Simulation summary

strontium hafnium oxide Sr6HfO8 (#225) by GW (G0W0@r2SCAN) => computed E_g (direct) 5.79 eV, quasiparticle renormalization factor Z at the VBM 0.77, Z_CBM 0.85, computed E_g (with SOC) 5.77 eV, computed direct gap E_g,dir with spin-orbit coupling included 5.77 eV
Zr-Pd-Pt compound Zr4PdPt3 (#6) by DFT (r2SCAN) => elastic constant C46 1.5 GPa